First-principles data

## hexagonal-diamond Ge
PBEsol results
cell volume V: 91.03 Å³
number of atoms in the cell: 4

## YSeH in P6̄m2, #187
optB86b-vdW results
cell volume V: 49.23 Å³
number of formula units Z: 1

## Pb₂BiSbS₆ in C2/m, #12
PBE results
cell volume V (20 atoms): 531.7 Å³

## MgScCu2Ag2 in Imm2
PET-OMat-S (machine-learned potential) results
cell volume V: 205.1 Å³
number of atoms in the cell: 12

## ScGe2SbSe5 in P3m1
rev-vdW-DF2 results
cell volume V: 217.1 Å³
number of atoms in the cell: 9

## Sr2CuZn in R3m
HSE06 results
cell volume V (hexagonal axes, 12 atoms): 408.0 Å³

## CoNiP in Pnma, #62
LDA results
cell volume V (12 atoms): 122.8 Å³

## Y₂Fe₄SnSi₃ in Amm2, #38
r2SCAN results
cell volume V (20 atoms): 337.8 Å³
volume per atom: 16.89 Å³

## Ba₂TeCl₃ in I4/mmm, #139
PBE results
cell volume V: 855.1 Å³
number of atoms in the cell: 24

## Cu₄O₃ in I4₁/amd, #141
PBE results
cell volume V (28 atoms): 345.8 Å³

## HgZn₄SSe₄ in R3m, #160
PET-MAD-S 1.6 (machine-learned potential) results
cell volume V (hexagonal axes): 700.3 Å³
number of atoms in the cell: 30

## Cs₃BiTe₃ in Pnma, #62
r²SCAN+rVV10 results
cell volume V: 1466 Å³
number of atoms in the cell: 28

## B₂S₃ in P3₁21, #152
MACE-MPA-0+D3(BJ) (machine-learned potential) results
cell volume V (15 atoms): 267.5 Å³
volume per atom: 17.83 Å³

## In₂Al₂Ga₂Te₅Se in Cm, #8
PET-OMAD-S+D3(BJ) (machine-learned potential) results
cell volume V (24 atoms): 686.2 Å³
volume per atom: 28.59 Å³

## Li₇Mg in P6̄m2, #187
PET-OMat-S (machine-learned potential) results
cell volume V (Z = 1): 161.0 Å³
volume per atom: 20.12 Å³

## Ga₄Al₂N₃Sb₃ in Cm, #8
PBEsol results
cell volume V: 434.7 Å³
number of formula units Z: 2